| Compound | Theory | Result |
|---|---|---|
| SiO2(001) [P4_12_12]/ZnS(100) [F-43m] stack | r2SCAN+rVV10 | closest atomic contact across the interface 1.85 Å |
| Fm-3m HoTe(100) on P6222 CrSi2(10-10) | r2SCAN+rVV10 | closest atomic contact across the interface 2.56 Å |
| BiFeO3(11-20) [R3c]/BaB2Se6(001) [Cmce] stack | r2SCAN+rVV10 | closest atomic contact across the interface 2.55 Å |
| CoSi2(111) [Fm-3m]/Ga2Te5(101) [I4/m] stack | r2SCAN+rVV10 | closest atomic contact across the interface 2.37 Å; interface dipole potential step ΔV 0.75 eV |
| ZrTe2(0001) [P-3m1]/La2O3(01-11) [P-3m1] stack, fit 2 | r2SCAN+rVV10 | closest atomic contact across the interface 3.08 Å; interface dipole potential step ΔV 0.368 eV |
| CoGa3(111) [P4_2/mnm]/Ca2PI(0001) [R-3m] stack | r2SCAN+rVV10 | closest atomic contact across the interface 2.59 Å; interface dipole potential step ΔV -0.0836 eV |
| SiO2(10-10) [P3_221]/CaSnO3(0001) [R-3] stack | r2SCAN+rVV10 | closest atomic contact across the interface 1.65 Å |
| Pt(111) [Fm-3m]/TeO2(101) [P4_12_12] stack | r2SCAN+rVV10 | closest atomic contact across the interface 2.09 Å; interface dipole potential step ΔV 0.93 eV |
| I4/mmm MoSi2(001) on R-3m AgScO2(01-12), fit 2 | r2SCAN+rVV10 | closest atomic contact across the interface 1.66 Å; interface dipole potential step ΔV 1.01 eV |
| NbP(101) [I4_1md]/InF3(01-12) [R-3c] stack | r2SCAN+rVV10 | closest atomic contact across the interface 2.04 Å; interface dipole potential step ΔV -1.46 eV |
| LiPd(10-10) [P-6m2]/TbAs(100) [Fm-3m] stack | r2SCAN+rVV10 | closest atomic contact across the interface 2.42 Å |
| FeCo(110) [Pm-3m]/Si3Ge(112) [P-4m2] [diamond structure (110)] stack | r2SCAN+rVV10 | closest atomic contact across the interface 2.27 Å; interface dipole potential step ΔV 0.43 eV |